r2SCAN meta-GGA predicts that one oxygen and one phosphorus atom with their lattice sites swapped in MgP2O6 in C2/c (charge: 0) (remark: ends as another defect, in which an exchanged atom lies far from the site that it was given) has an energy required to interchange two atoms on nearby lattice sites of 10.66 eV.
r2SCAN+rVV10 gives one sulfur and one zirconium atom with their lattice sites swapped in ZrS3 in Cmcm (charge: 0) (remark: ends as another defect, in which an exchanged atom lies far from the site that it was given) an energy required to interchange two atoms on nearby lattice sites of 4.07 eV.
r2SCAN meta-GGA gives one barium and one lanthanum atom with their lattice sites swapped in BaLa2ZnS5 in I4/mcm (charge: 0) an energy required to interchange two atoms on nearby lattice sites of 1.21 eV.
r2SCAN+rVV10 gives one cesium and one uranium atom with their lattice sites swapped in Cs5U2S4ICl8 in Immm (charge: 0) an energy required to interchange two atoms on nearby lattice sites of 3.01 eV.
r2SCAN meta-GGA gives one barium and one magnesium atom with their lattice sites swapped in MgZn2-type BaMg2 (charge: 0) an energy required to interchange two atoms on nearby lattice sites of 1.22 eV.
r2SCAN meta-GGA gives one barium and one tungsten atom with their lattice sites swapped in Ba2WO3F4 in Cc (charge: 0) (remark: ends as another defect, in which an exchanged atom lies far from the site that it was given) an energy required to interchange two atoms on nearby lattice sites of 4.68 eV.
r2SCAN meta-GGA predicts that Cr and Hf on each other's sites in HfCrP in Pnma (charge: 0) has an energy required to interchange two atoms on nearby lattice sites of 2.55 eV.
r2SCAN meta-GGA predicts that one aluminum and one gallium atom with their lattice sites swapped in Ga7AlAs8 in F-43m (charge: 0) has an energy required to interchange two atoms on nearby lattice sites of 0.00 eV.
r2SCAN meta-GGA gives one gadolinium and one oxygen atom with their lattice sites swapped in GdO2 in C2/m (charge: 0) (remark: ends as another defect, in which an exchanged atom lies far from the site that it was given) an energy required to interchange two atoms on nearby lattice sites of 9.08 eV.